Calculated properties

crystal	symmetry	method	B_0 [GPa]
orthorhombic MoW₅	Cmmm	r2SCAN	312